Compound	Space group	Functional	Minimum Grüneisen parameter of zone-center modes above 50 cm⁻¹	Grüneisen parameter γ of the highest Γ-point mode	Pressure coefficient dν/dP of the highest optical mode at Γ [cm⁻¹ per GPa]	Highest Γ-point phonon frequency without LO–TO splitting [cm^-1]	Pressure shift rate dν/dP of the highest-wavenumber Raman band [cm⁻¹ per GPa]	B (hydrostatic compression) [GPa]
Ca1 Ge1 O8 P2	C2/c, No. 15	DFT-r2SCAN	0.18	0.31	4.63	1221	4.63	82